According to PBE, HfZrO3S in Pmm2 (remark: doubtful: it relaxed to a cell whose proportions differ from the given one's by over 8%) has a volume of the unit cell (6 atoms) of 103.5 Å³.

According to WC, tetragonal WSi2 in I4/mmm has a unit cell volume (6 atoms) of 80.91 Å³.

According to PBEsol, calcium nitride chloride (Ca2NCl) in P-3m1 has a cell volume V of 74.72 Å³ and a number of atoms in the cell of 4.

According to PBEsol, TiZr5HfSc in Amm2 has a cell volume V of 346.8 Å³ and a number of atoms in the cell of 16.

At the r2SCAN level, IrTi5 in Cmmm shows a unit cell volume of 191.7 Å³ and a number of formula units Z of 2.

According to SG4, CoIrTiGe in I-4m2 has a conventional cell volume (Z = 2) of 105.0 Å³ and a volume per atom of 13.13 Å³.

According to WC, PbZr3Ba4O12 in Im-3m has a unit cell volume of 592.5 Å³ and a number of atoms in the cell of 40.

According to MACE-MPA-0 (machine-learned potential), titanium disulfide (TiS2) in Pa-3 has a cell volume (Z = 4) of 216.9 Å³.

According to r²SCAN+rVV10, NbTeF2 in P2/m has a cell volume V of 357.0 Å³ and a number of atoms in the cell of 16.

According to r²SCAN+rVV10, NiZr2As2 in P63/mmc has a unit cell volume (10 atoms) of 173.6 Å³.

At the r2SCAN level, HfTi3V2Si4Ge2 in Pmm2 shows a unit cell volume of 177.5 Å³ and a number of formula units Z of 1.

At the PBEsol level, Ti2HfN3 in I4/mmm shows a cell volume (12 atoms) of 121.4 Å³.

At the r²SCANh level, Ga2Zn3CdAg2S8 in P1 shows a unit cell volume of 339.5 Å³, a number of formula units Z of 1 and a volume per atom of 21.22 Å³.

According to RPBE, orthoferrite SmFeO3 in Pnma has a unit cell volume of 244.4 Å³ and a number of formula units Z of 4.

According to r2SCAN, calcite-type barium carbonate has a unit cell volume (hexagonal axes) of 511.5 Å³ and a number of formula units Z of 6.

According to r²SCAN+rVV10, NiAs-type VP in P63/mmc has a unit cell volume (Z = 2) of 55.36 Å³ and a volume per atom of 13.84 Å³.

According to r²SCAN+D3(BJ), AlB3P4 in Imm2 has a unit cell volume of 287.7 Å³ and a number of formula units Z of 2.

At the LDA level, iron selenide (FeSe) in P4/nmm (remark: doubtful) shows a conventional cell volume (4 atoms) of 69.73 Å³.

At the r2SCAN level, AlIn2As2Sb in P-3m1 shows a unit cell volume of 138.1 Å³, a number of formula units Z of 1 and a volume per atom of 23.02 Å³.

According to r²SCAN+rVV10, NiTaSe3 in P21/m has a unit cell volume (10 atoms) of 214.8 Å³ and a volume per atom of 21.48 Å³.

At the MACE-MPA-0 (machine-learned potential) level, cubic TaBiBa2O6 in Fm-3m shows a volume of the conventional unit cell of 659.4 Å³ and a number of formula units Z of 4.

At the r²SCAN+rVV10 level, Al6MnSi2 in P-62m shows a conventional cell volume (Z = 1) of 135.4 Å³.

At the PET-OMat-S (machine-learned potential) level, Sn5In2Ti4Ge in Cm shows a volume of the unit cell of 499.6 Å³ and a number of formula units Z of 2.

According to r2SCAN, Zr2Nb3Re in R-3m has a cell volume (hexagonal axes) of 349.9 Å³, a number of atoms in the cell of 18 and a volume per atom of 19.44 Å³.

According to r2SCAN, Nb5Ge3B in P63/mcm has a unit cell volume of 276.5 Å³, a number of atoms in the cell of 18 and a volume per atom of 15.36 Å³.

According to SevenNet-0 (machine-learned potential), ThOs2Ge2 in I4/mmm has a unit cell volume of 186.6 Å³ and a number of atoms in the cell of 10.

At the PET-OMat-S (machine-learned potential) level, FeCo2Ni in R3m shows a cell volume (hexagonal axes) of 132.4 Å³ and a number of formula units Z of 3.

At the PBEsol level, AgYHfMg in P4mm shows a unit cell volume of 89.21 Å³, a number of formula units Z of 1 and a volume per atom of 22.30 Å³.

At the r2SCAN level, NbIrGe in Pnma shows a unit cell volume (12 atoms) of 187.1 Å³.

At the vdW-DF3-opt2 level, RuLaGe in P4/nmm shows a volume of the unit cell (Z = 2) of 130.3 Å³.

According to LDA, Pb4SnSe4Te in R3m has a unit-cell volume (hexagonal axes) of 860.6 Å³, a number of formula units Z of 3 and a volume per atom of 28.69 Å³.

At the PBE level, WP2 in Cmc21 shows a unit cell volume of 178.8 Å³, a number of formula units Z of 4 and a volume per atom of 14.90 Å³.